DFT results

Compound; Space group; Theory; Remark; Result
Au5In3; Cmcm; DFT-r2SCAN; -; "optical reflectivity R at 450 nm 78 %; optical reflectivity R at 550 nm 80 %; optical reflectivity R at 633 nm 80 %; optical reflectivity R at 650 nm 81 %"
(201) tetragonal NbV₂Ga surface; P4₂/mmc; DFT-r2SCAN; -; work function 4.09 eV
monoclinic BaLaScZrO₆; P2₁; DFT-r2SCAN; without LO-TO splitting; highest Γ-point phonon frequency 738 cm⁻¹
BiSbTe3; P3m1; DFT-HSE06; -; calculated minimum vertical gap between the valence and conduction bands 0.79 eV
orthorhombic CoPd₂; Pnma; DFT-r2SCAN; -; "mean atoms-in-molecules (AIM) basin volume for Co 11.0 Å^3; mean atoms-in-molecules (AIM) basin volume for Pd 15.4 Å^3"
Nb2TiWC4; P3m1; DFT-r2SCAN; -; volume 12.7 A^3/atom
monoclinic LaCe₂AcN₄; P2/m; DFT-r2SCAN; -; "EFG V_zz (La) -9.10 ×10²¹ V/m²; asymmetry parameter of the electric field gradient at La 0.45; absolute value of the nuclear quadrupole coupling constant of lanthanum 45.3 MHz; highest-frequency La NQR line 9.52 MHz; EFG V_zz (Ac) -21.0 ×10²¹ V/m²; asymmetry parameter of the electric field gradient at Ac 0.54"
MgTiN2; R-3m; DFT-r2SCAN; -; lowest optical phonon frequency at Γ (imaginary shown as negative) -48.63 cm⁻¹